Co2RuAl3 (P4/mmm) | AM05 | unit cell volume 71.65 Å³ | number of atoms in the cell 6 | volume per atom 11.94 Å³
Pd3Au2In2 (C2/m) | PET-OMat-S (machine-learned potential) | unit cell volume 246.5 Å³ | number of atoms in the cell 14
CrRh18Zn10B8 (P4/mbm) | DFT-r2SCAN | unit cell volume (Z = 2) 898.4 Å³
RhRuZn<sub>2</sub> intermetallic (Fm-3m, cubic) | DFT-PBEsol | unit cell volume (16 atoms) 211.8 Å³
TiAu<sub>3</sub> intermetallic (P4/mmm, tetragonal) | EAM (force field) | unit cell volume 69.87 Å³ | number of atoms in the cell 4
Cs<sub>4</sub>ZrO<sub>4</sub> (cesium zirconium oxide) (P2<sub>1</sub>/c, monoclinic) | r2SCAN+rVV10 | unit cell volume 921.2 Å³ | number of atoms in the cell 36
ordered AlP<sub>0.5</sub>As<sub>0.5</sub> (R3m, rhombohedral) | PET-OMAD-S (machine-learned potential) | unit cell volume (hexagonal axes) 519.3 Å³ | number of atoms in the cell 24
PdPtNi<sub>2</sub> intermetallic (Pmm2, orthorhombic) | EAM (force field) | unit cell volume 50.94 Å³ | number of formula units Z 1 | volume per atom 12.74 Å³
ordered Cd<sub>0.2</sub>Hg<sub>0.4</sub>Zn<sub>0.4</sub>S (R3m, rhombohedral) | DFT-r2SCAN | unit cell volume (hexagonal axes, 30 atoms) 695.8 Å³
Hf2ZrTiN4 (Pmmm) | r2SCAN+D3(BJ) | unit cell volume (8 atoms) 89.00 Å³
alpha-zinc orthovanadate | MACE-MPA-0 (machine-learned potential) | unit cell volume (52 atoms) 613.1 Å³
KNd<sub>2</sub>AgS<sub>4</sub> (potassium neodymium silver sulfide) (Cmcm, orthorhombic) | r2SCAN+rVV10 | unit cell volume (32 atoms) 812.5 Å³